Calculations on rhombohedral Y3Mg2N4Cl in R-3m with HSE06 yield a theoretical minimum direct energy gap of 2.40 eV. With PBE, we obtain for orthorhombic CsBi2CuSe4 in Cmc2_1 a theoretical minimum direct energy gap of 0.39 eV.